Q: What does r²SCAN+rVV10 give for Y2IrSn in Fm-3m?
A: The formation energy is -0.7 eV/atom.

Q: What does DFT-PBE give for VNbZr2Hf2N6 in P3m1, trigonal (2/2 SL)?
A: The formation energy is -1.4 eV/atom.

Q: What does r²SCAN+rVV10 give for BrCl in C2/m?
A: The formation energy is 0.0 eV/atom.

Task: estimate the r²SCAN+rVV10 result for CrSn2NbO6 in R3.
Answer: formation energy -2.2 eV/atom